Calculated properties

DFT-r2SCAN run on Pt4AlSi (R-3m) finished: unit cell volume (hexagonal axes) = 281.7 Å³, number of formula units Z = 3, volume per atom = 15.65 Å³
DFT-r2SCAN run on In2Au3Sb5 (R3m) finished: unit cell volume (hexagonal axes) = 939.1 Å³, number of atoms in the cell = 30, volume per atom = 31.30 Å³
PET-MAD-S 1.6 (machine-learned potential) run on SrPt3Si2 (P6/mmm) finished: unit-cell volume (Z = 1) = 105.5 Å³, volume per atom = 17.58 Å³
DFT (LDA) run on CuRu₂W (P4/mmm) finished: volume of the unit cell (4 atoms) = 53.35 Å³
DFT-PBEsol run on PdVN₂ (I4̄2d) finished: volume of the conventional unit cell (Z = 4) = 186.1 Å³
DFT-PBE run on BiAuLi₂ (F4̄3m) finished: volume of the conventional unit cell = 314.0 Å³, number of formula units Z = 4
DFT-r2SCAN run on MgCsAsO₄ (R3̄) finished: volume of the unit cell (hexagonal axes) = 702.2 Å³, number of formula units Z = 6
rev-vdW-DF2 run on ordered ThSe₀.₅S₁.₅ (P2₁/m) finished: volume of the conventional unit cell (12 atoms) = 274.7 Å³